Simulation summary

According to GGA-PBEsol, CaSr3S4 [P4/mmm] has a heat capacity at constant pressure at 300 K of 191.68 J/(mol K), an entropy at 298.15 K of 262.08 J/(mol K), a long-wavelength refractive index (mean over directions) of 2.225 and a birefringence (extraordinary less ordinary index) of 0.002. According to PBEsol+DMFT, the titanium oxide Ti₄O₅ [I4/m] has an electronic heat capacity coefficient γ of 12.195 mJ/(mol K²). According to r²SCAN, the Zr-Cu-Ga compound ZrCu₇Ga₅ [Imm2] has an energy above hull of 8 meV/atom, a cohesive energy of 3.86 eV/atom, a states at Fermi level of 0.27 per eV per atom, an unenhanced Sommerfeld coefficient of 8.2 mJ/(mol K²) and a density of 8.31 g/cm³. At the PBEsol+DMFT level, the Ir-V-Al compound Ir₂VAl [Fm3̄m] shows an electronic heat capacity coefficient γ of 41.40 mJ/(mol K²). According to PBEsol+DMFT, the Nb-Pd-Ga compound NbPdGa [P6̄m2] has an electronic heat capacity coefficient γ of 6.435 mJ/(mol K²). According to r²SCAN, Ba6Pd3O [Cmc21] has an energy above hull of 58 meV/atom, a cohesive energy of 3.62 eV/atom, a states at Fermi level of 0.67 per eV per atom, an unenhanced Sommerfeld coefficient of 15.9 mJ/(mol K²) and a density of 5.19 g/cm³. According to r²SCAN, the rubidium copper manganese sulfide Rb₂Cu₂MnS₄ [P4₂/mcm] has an energy above hull of 15 meV/atom, a cohesive energy of 3.61 eV/atom, a states at Fermi level of 0.47 per eV per atom, an unenhanced Sommerfeld coefficient of 9.99 mJ/(mol K²) and a density of 3.94 g/cm³. According to r2SCAN+rVV10, melt-quenched amorphous Si–Ca–O–N (34.7 at.% Si, 2.2 at.% Ca, 46.1 at.% O and 17 at.% N) (remark: a learned potential made the glass; the cells have voids) has a vibrational entropy at 300 K of 1.56 k_B per atom and a zero-point energy of 105 meV/atom. At the r²SCAN level, LaPt4Ga2Al [R-3m] shows an energy above hull of 40 meV/atom, a cohesive energy of 5.49 eV/atom, a states at Fermi level of 0.25 per eV per atom, an unenhanced Sommerfeld coefficient of 4.72 mJ/(mol K²), a density of 12.68 g/cm³ and a formation energy with spin-orbit coupling of -0.966 eV/atom. According to GGA-PBEsol, B₂CS [I4̄2d] has a lowest optical phonon at the zone centre (negative if imaginary) of 387.4 cm⁻¹, a mean linear thermal expansion coefficient at 300 K of 3.161 10⁻⁶/K, a thermal expansion coefficient across the c axis at 300 K of 3.576 10⁻⁶/K, a thermal expansion coefficient along the c axis at 300 K of 2.332 10⁻⁶/K, a mean Grüneisen parameter at 300 K of 0.874 and a heat capacity at constant pressure at 300 K of 50.56 J/(mol K). According to r2SCAN+rVV10, Tl6SeS2 [C2/m] has an energy above hull of 16 meV/atom, a cohesive energy of 2.96 eV/atom, a states at Fermi level of 0.016 per eV per atom, an unenhanced Sommerfeld coefficient of 0.36 mJ/(mol K²), a density of 8.26 g/cm³ and a formation energy with spin-orbit coupling of -0.337 eV/atom. According to r²SCAN, the magnesium manganese palladium antimonide Mg₂MnPd₄Sb [R3̄m] has an energy above hull of 35 meV/atom, a cohesive energy of 3.80 eV/atom, a states at Fermi level of 0.29 per eV per atom, an unenhanced Sommerfeld coefficient of 5.36 mJ/(mol K²), a density of 8.34 g/cm³ and a formation energy with spin-orbit coupling of -0.595 eV/atom. At the PBEsol+DMFT level, HfFe2Al [Fm-3m] (+1% uniaxial strain along [110]) shows an electronic heat capacity coefficient γ of 25.824 mJ/(mol K²). According to r²SCAN, the calcium gold germanide Ca₂Au₂Ge [C2/c] has an energy above hull of 77 meV/atom, a cohesive energy of 3.72 eV/atom, a states at Fermi level of 0.27 per eV per atom, an unenhanced Sommerfeld coefficient of 3.20 mJ/(mol K²), a density of 8.11 g/cm³ and a formation energy with spin-orbit coupling of -0.746 eV/atom. According to r2SCAN+U, the iron palladium fluoride FePd₂F₈ [C2/m] has an energy above hull of 84 meV/atom, a states at Fermi level of 0.11 per eV per atom, an unenhanced Sommerfeld coefficient of 2.9 mJ/(mol K²) and a density of 4.96 g/cm³. According to r²SCAN, Ti3MoIn2 [Cmmm] has an energy above hull of 20 meV/atom, a cohesive energy of 4.34 eV/atom, a states at Fermi level of 0.36 per eV per atom, an unenhanced Sommerfeld coefficient of 5.16 mJ/(mol K²) and a density of 7.30 g/cm³. At the PBEsol+DMFT level, Ni₃GeTe₂ [P6₃/mmc] shows an electronic heat capacity coefficient γ of 10.080 mJ/(mol K²). According to GGA-PBEsol, the magnesium cadmium oxide Mg₂CdO₃ [P3̄m1] has a lowest optical phonon at the zone centre (negative if imaginary) of 127.0 cm⁻¹, a mean linear thermal expansion coefficient at 300 K of 11.70 10⁻⁶/K, a thermal expansion coefficient across the c axis at 300 K of 12.06 10⁻⁶/K, a thermal expansion coefficient along the c axis at 300 K of 10.98 10⁻⁶/K, a mean Grüneisen parameter at 300 K of 1.691 and a heat capacity at constant pressure at 300 K of 123.24 J/(mol K). According to r²SCAN, rock-salt cadmium(II) sulfide (CdS) has an isochoric heat capacity (50 K) of 19.4 J/(mol K), an isochoric heat capacity (100 K) of 35.2 J/(mol K), an isochoric heat capacity (200 K) of 45.0 J/(mol K), an isochoric heat capacity (298 K) of 47.6 J/(mol K), an isochoric heat capacity (600 K) of 49.2 J/(mol K) and an isochoric heat capacity (1000 K) of 49.6 J/(mol K). Experimentally, CdS (P63mc) has a heat capacity of 47.6 J/(mol K) (300 K). At the r²SCAN level, the Sr-Mg-Ag compound SrMg₂Ag₃ [P6/mmm] shows an energy above hull of 47 meV/atom, a cohesive energy of 2.49 eV/atom, a states at Fermi level of 0.41 per eV per atom, an unenhanced Sommerfeld coefficient of 5.82 mJ/(mol K²) and a density of 5.59 g/cm³. At the PBEsol+DMFT level, the nickel tin antimonide Ni₄Sn₃Sb [C2/c] shows an electronic heat capacity coefficient γ of 10.464 mJ/(mol K²). According to r²SCAN, VMnIr6 [P4/mmm] has an energy above hull of 9 meV/atom, a cohesive energy of 6.72 eV/atom, a states at Fermi level of 0.74 per eV per atom, an unenhanced Sommerfeld coefficient of 14.00 mJ/(mol K²), a density of 18.83 g/cm³ and a formation energy with spin-orbit coupling of -0.395 eV/atom. According to r²SCAN, Sc₇C₂Sb₃ [Cmmm] has an energy above hull of 56 meV/atom, a cohesive energy of 5.15 eV/atom, a states at Fermi level of 0.44 per eV per atom, an unenhanced Sommerfeld coefficient of 12.5 mJ/(mol K²), a density of 5.00 g/cm³ and a formation energy with spin-orbit coupling of -0.895 eV/atom. At the r²SCAN level, the Ca-Mg-Zn compound Ca₅Mg₄Zn [P4/mmm] shows an energy above hull of 26 meV/atom, a cohesive energy of 1.98 eV/atom, a states at Fermi level of 0.74 per eV per atom, an unenhanced Sommerfeld coefficient of 17.5 mJ/(mol K²) and a density of 2.02 g/cm³.